Computed values

formula; symmetry; method; result
orthorhombic Al₃Mg; Cmmm; WC; "volume of the conventional unit cell 141.5 Å³; number of atoms in the cell 8"
orthorhombic SnInF₅; Immm; r²SCAN; "volume of the conventional unit cell 250.9 Å³; number of formula units Z 2; volume per atom 17.92 Å³"
tetragonal RhLaPN; P4/nmm; r²SCAN; "volume of the conventional unit cell 126.4 Å³; number of formula units Z 2"
monoclinic AgCd₃Sc₈; C2/m; MACE-MPA-0 (machine-learned potential); "volume of the conventional unit cell 556.7 Å³; number of formula units Z 2"
K2Si2O5; Ibam; r²SCAN; "volume of the conventional unit cell 1185 Å³; number of formula units Z 8"
cubic SrBa₂SeO₆; Fm3̄m; HSE06; "volume of the conventional unit cell (Z = 4) 583.2 Å³; volume per atom 14.58 Å³"
orthorhombic Fe₅Ca₂B₄; Fmmm; r²SCAN; volume of the conventional unit cell (44 atoms) 530.2 Å³
monoclinic Al₅Co₂Ti; P2/m; PBEsol; volume of the conventional unit cell (Z = 1) 109.1 Å³